formula  symmetry  theory  remark  result
B19 PdTi  Pmma, No. 51  EAM (force field)  -  unit-cell volume (4 atoms) 66.58 Å³; volume per atom 16.64 Å³
orthorhombic AgLi3Ba4As4  Imm2, No. 44  PET-OMat-S+D3(BJ) (machine-learned potential)  -  unit cell volume 638.1 Å³; number of formula units Z 2
tetragonal Pb2LaCsO6  P4/mmm, No. 123  GGA-PBEsol  -  cell volume V (Z = 1) 155.1 Å³
HfS2  P63/mmc  DFT-LDA  -  unit cell volume 122.9 Å³; number of formula units Z 2; volume per atom 20.48 Å³
tetragonal GaNi2Mg  P4/mmm, No. 123  SevenNet-l3i5 (machine-learned potential)  -  volume of the unit cell 51.83 Å³; number of atoms in the cell 4
cubic Zn4MoTa  F-43m, No. 216  r²SCAN  -  volume of the unit cell 337.7 Å³; number of atoms in the cell 24; volume per atom 14.07 Å³
BaCu2P4  Fddd  MACE-MPA-0 (machine-learned potential)  -  unit cell volume (56 atoms) 1190 Å³; volume per atom 21.25 Å³
monoclinic W2NbTaSe3S5  Pm, No. 6  PBE+D3(BJ)  -  conventional cell volume 227.7 Å³; number of formula units Z 1
monoclinic MoW7  C2/m, No. 12  PET-OMAD-S (machine-learned potential)  -  conventional cell volume 250.6 Å³; number of formula units Z 2
HgZn3SSe3  Cm  DFT-LDA  -  volume of the conventional unit cell 366.3 Å³; number of formula units Z 2
tetragonal Al2TiLuO6  P4/mmm, No. 123  GGA-PBEsol  -  unit cell volume (10 atoms) 95.29 Å³
RbCsSc2Se4  P-6m2  r2SCAN+D3(BJ)+SOC  -  unit cell volume 222.5 Å³; number of formula units Z 1; volume per atom 27.81 Å³
CaNbO4  P21/c  r²SCAN  -  conventional cell volume (Z = 4) 301.4 Å³
cubic PdNbTi2  Fm-3m, No. 225  optB86b-vdW  -  volume of the conventional unit cell 254.0 Å³; number of formula units Z 4; volume per atom 15.88 Å³
Mo2Se3Te  P3m1  DFT-LDA  -  volume of the conventional unit cell 123.4 Å³; number of formula units Z 1
rhombohedral PtBaF6  R-3, No. 148  HSEsol  -  volume of the unit cell (hexagonal axes) 336.0 Å³; number of atoms in the cell 24
wurtz-stannite GaCd2AgS4  -  r²SCAN  -  unit cell volume 375.2 Å³; number of formula units Z 2
orthorhombic MnNbAs5  Pnma, No. 62  GGA-PBE  -  cell volume V 516.0 Å³; number of atoms in the cell 28
orthorhombic FeThSe3  Cmcm, No. 63  SevenNet-l3i5 (machine-learned potential)  -  unit-cell volume 410.6 Å³; number of atoms in the cell 20
trigonal Zn7HgS6Se2  P3m1, No. 156  r²SCAN  -  conventional cell volume 337.1 Å³; number of formula units Z 1
MnAu3Ga  P21/m  SevenNet-0 (machine-learned potential)  -  cell volume V 171.3 Å³; number of formula units Z 2
ScTiN2  I41/amd  r²SCAN  -  unit-cell volume 165.1 Å³; number of formula units Z 4
monoclinic HgZnMg3STe4  Cm, No. 8  HSE  -  unit cell volume 1238 Å³; number of formula units Z 4
orthorhombic CuLaSrTeS2  Cmcm, No. 63  r2SCAN+rVV10  -  cell volume V (Z = 4) 661.9 Å³; volume per atom 27.58 Å³
monoclinic WCrV4  P2/m, No. 10  GGA-PBEsol  -  volume of the conventional unit cell 78.44 Å³; number of formula units Z 1
cubic Ru2Ti  Fd-3m, No. 227  WC  -  cell volume 361.5 Å³; number of formula units Z 8
cubic Cu7Au  Fm-3m, No. 225  DFT-LDA  -  volume of the conventional unit cell (32 atoms) 379.5 Å³; volume per atom 11.86 Å³
orthorhombic ScB2YN4  Pmm2, No. 25  r²SCAN  -  volume of the unit cell 83.10 Å³; number of formula units Z 1
PbO2  C2/m  r²SCAN  -  unit cell volume 264.7 Å³; number of atoms in the cell 18
α-quartz SiO2  -  PET-OMAD-S (machine-learned potential)  -  conventional cell volume (Z = 3) 116.1 Å³
orthorhombic Bi2Mn  Pnnm, No. 58  PET-OMat-S (machine-learned potential)  not the ground state  volume of the unit cell (Z = 2) 159.9 Å³
orthorhombic Hg5S4Se  Imm2, No. 44  GGA-PBEsol  -  unit cell volume 523.6 Å³; number of formula units Z 2